r2SCAN meta-GGA run on Sc6Sb2TeSe3 (C2/m) finished: CIE L* = 62, CIELAB a* (+ red, − green) = 2, yellowness (b*) = -4, C* (CIELAB color) = 4
r2SCAN meta-GGA run on CuZn2Ga (Cmcm) finished: CIE L* = 89, CIELAB a* (+ red, − green) = -1, yellowness (b*) = -1, C* (CIELAB color) = 2
r2SCAN meta-GGA run on orthorhombic Zr3CoB7 (Cmcm, #63) finished: CIE L* = 75, CIELAB a* (+ red, − green) = 1, yellowness (b*) = 5, C* (CIELAB color) = 5
r2SCAN meta-GGA run on tetragonal Y2AuAl (P4/mmm, #123) finished: CIE L* = 80, CIELAB a* (+ red, − green) = 0.00, yellowness (b*) = 7, C* (CIELAB color) = 7